First-principles data

Task: estimate the DFT-r2SCAN result for HfTi₅Nb₂N₈ [I4/mmm, tetragonal].
Answer: bulk modulus 298 GPa

Q: What does PET-OMat-S+D3(BJ) (machine-learned potential) give for Hg₃SSe₂ [Cmc2₁, orthorhombic]?
A: The bulk modulus is 49 GPa.

Q: What does r²SCAN+rVV10 give for Sr₆In₂ON [Fm3̄m, cubic]?
A: The bulk modulus is 43 GPa.

Task: estimate the DFT-r2SCAN result for Li₂MnPt₉ [P4/mmm, tetragonal].
Answer: bulk modulus 208 GPa

Q: What does r²SCAN+rVV10 give for Th(C2O4)2·2H2O [C2/c]?
A: The bulk modulus is 43 GPa.

Q: What does DFT-r2SCAN give for AgAuCr2Se4 [P-6m2]?
A: The bulk modulus is 66 GPa.

Task: estimate the DFT-r2SCAN result for Dy3Tl5 [Cmcm].
Answer: bulk modulus 62 GPa

Q: What does r²SCAN+rVV10 give for Zn₄GaSbSe₈ [P4̄, tetragonal]?
A: The bulk modulus is 44 GPa.

Q: What does DFT-r2SCAN give for W₂MnB₂ [P4/mbm, tetragonal]?
A: The bulk modulus is 314 GPa.

Task: estimate the DFT-r2SCAN result for Ba6SrIr [C2/c].
Answer: bulk modulus 9 GPa

Task: estimate the DFT-r2SCAN result for IrCuAl₂ [Cmme, orthorhombic].
Answer: bulk modulus 192 GPa

Q: What does DFT-r2SCAN give for NiRh₂InB [P4/mmm, tetragonal]?
A: The bulk modulus is 205 GPa.